- Pd₂MnGa (space group I4/mmm): r2SCAN energy above hull 11 meV/atom, cohesive energy 4.16 eV/atom, states at Fermi level 0.38 per eV per atom, unenhanced Sommerfeld coefficient 3.56 mJ/(mol K²), density 9.58 g/cm³
- Mg15Ti (space group P-6m2): r2SCAN energy above hull 38 meV/atom, cohesive energy 1.86 eV/atom, states at Fermi level 0.46 per eV per atom, unenhanced Sommerfeld coefficient 17.4 mJ/(mol K²), density 1.93 g/cm³
- Sr₇CaMnFe₇O₂₄ (space group R3m): r2SCAN+U energy above hull 13 meV/atom, states at Fermi level 0.12 per eV per atom, unenhanced Sommerfeld coefficient 11.2 mJ/(mol K²), density 5.45 g/cm³
- NbNi₆In (space group P4/mmm): r2SCAN energy above hull 0.0 meV/atom, cohesive energy 4.79 eV/atom, states at Fermi level 0.14 per eV per atom, unenhanced Sommerfeld coefficient 2.72 mJ/(mol K²), density 9.46 g/cm³